Calculated properties

BaCu3O4 in Cmmm, no. 65 / r2SCAN with the gap of HSE06, with independent particles / optical constant k of the film at 193 nm: 0.65 / thin-film refractive index (n) at λ = 193 nm: 1.95
Sn16Te7O40 in P1, no. 1 / r2SCAN+rVV10 with the gap of HSE06, with independent particles / optical constant k of the film at 193 nm: 0.77 / thin-film refractive index (n) at λ = 193 nm: 2.09
lead hafnium oxide in R3c, no. 161 / r2SCAN with the gap of HSE06, with independent particles / optical constant k of the film at 193 nm: 1.43 / thin-film refractive index (n) at λ = 193 nm: 3.09
Ca3PdAu in P2_1/c, no. 14 / r2SCAN, with independent particles / optical constant k of the film at 193 nm: 1.43 / thin-film refractive index (n) at λ = 193 nm: 1.14
Gd3Y5O12 in P1, no. 1 / r2SCAN with the gap of HSE06, with independent particles / optical constant k of the film at 193 nm: 0.28 / thin-film refractive index (n) at λ = 193 nm: 2.58